DFT results

| Formula | Symmetry | Method | Result |
|---|---|---|---|
| trirutile ZnTa2O6 | - | r²SCAN | r2SCAN electronic dielectric constant 5.10 |
| TaMoN | R3m | r²SCAN | directionally averaged resistivity–mean free path product 10.35 10⁻¹⁶ Ω m²; product of resistivity and electron mean free path in the ab plane 10.60 10⁻¹⁶ Ω m²; out-of-plane (c-axis) ρλ product 9.873 10⁻¹⁶ Ω m²; Poisson's ratio from the Hill-averaged bulk and shear moduli 0.411; longitudinal sound velocity v_l (polycrystalline) 5.431 km s⁻¹; transverse elastic wave velocity in the polycrystal 2.113 km s⁻¹ |